Computed values

At the r²SCAN level, Co3Zn2 (space group P4/mmm) shows a maximum spin magnetic moment on a single atom of 1.897 μB.

According to r²SCAN, PdAu<sub>6</sub>Zn<sub>2</sub> (space group C2/m) has a mean Bader charge on palladium atoms of 0.06 e, a mean Bader charge on gold atoms of -0.22 e and a mean Bader charge on zinc atoms of 0.62 e.

At the r²SCAN level, Sr2CuO2Se (space group P4/mmm) shows an energy above the convex hull of 24 meV/atom, an atomization energy per atom of 4.70 eV atom⁻¹ and a density ρ of 5.46 g/cm^3.

According to r²SCAN, HfZr<sub>2</sub>Zn (space group P4/mmm) has a spectral reflectance R(λ) at 450 nm of 44 %, a spectral reflectance R(λ) at 550 nm of 59 %, a spectral reflectance R(λ) at 633 nm of 64 % and a spectral reflectance R(λ) at 650 nm of 64 %.

At the r²SCAN level, CoCrN2 (space group R3m) shows a relative change in magnetic moment per unit volumetric strain, (dM/M)/(dV/V) of 1.38 and an inverse volume compressibility of 190 GPa.

According to r²SCAN+rVV10, P63/mcm Ti5Si3(10-10) on Pnma Ba3GeO(010) has a smallest cross-interface atomic separation of 1.83 Å and an interface dipole of 1.93 eV.

At the MVS level, HfPdCu (space group I4mm) (-0.5% biaxial strain in the (110) plane) shows an average DOS within approximately ±0.2 eV of the Fermi level of 0.361 states/eV per atom and an average Fermi velocity of 5.228 10⁵ m/s.

According to r²SCAN, ErRuGe (space group Pnma) has a single-crystal elastic constant C44 of 56.2 GPa, a single-crystal elastic constant C55 of 46.0 GPa and a single-crystal elastic constant C66 of 67.7 GPa.

At the r²SCAN level, Ti2AuZn (space group P4/mmm) shows an average Bader volume of Ti of 11.6 Å^3, an average Bader volume of Au of 24.8 Å^3 and an average Bader volume of Zn of 16.5 Å^3.

According to r²SCAN, ScCu<sub>2</sub>Ga (space group P6<sub>3</sub>/mmc) has a bulk elastic modulus of 116 GPa.

At the r²SCAN level, Ca<sub>2</sub>Ag<sub>12</sub>Ga<sub>5</sub> (space group R-3m) shows an interband ε<sub>2</sub> at 3 eV of 6.7 and an interband ε<sub>2</sub> at 5 eV of 4.5.

In experiments on GaTe (C2/m), the formation enthalpy is -78 kJ/mol, or -0.40421 eV/atom (298 K, calorimetry). According to HSEsol, monoclinic GaTe has a formation energy per atom of -0.43 eV atom⁻¹.

At the r²SCAN level, KCoNpS<sub>3</sub> (space group P2<sub>1</sub>/m) shows a band center ε_5f − E<sub>F</sub> of occupied Np states of -1.25 eV, a number of electrons in occupied 3p states per S atom of 4.7 and a band center ε_3p − E<sub>F</sub> of occupied S states of -3.46 eV.

At the r²SCAN level, LaGdHf<sub>2</sub>O<sub>7</sub> (space group Imma) shows a magnetic moment per atom of 0.00 Bohr magnetons per atom.

According to r²SCAN, BaNd<sub>2</sub>Sc<sub>2</sub>O<sub>7</sub> (space group P4<sub>2</sub>/mnm) has a maximum phonon frequency of 711 1/cm, an average phonon frequency of 301 1/cm, a Debye temperature from the first moment of the phonon density of states of 578 K, a maximum phonon gap width Δω<sub>max</sub> of 83 1/cm, a zero-point energy correction of 56.0 meV/atom and a mass-specific isochoric heat capacity at 298 K of 0.391 kJ/(kg K).

According to r²SCAN, La<sub>3</sub>PO<sub>3</sub> (space group C2/m) has a single-crystal elastic constant C11 of 124 GPa, a single-crystal elastic constant C12 of 54.0 GPa, a single-crystal elastic constant C13 of 74.6 GPa, a single-crystal elastic constant C22 of 166 GPa, a single-crystal elastic constant C23 of 67.9 GPa and a single-crystal elastic constant C33 of 120 GPa.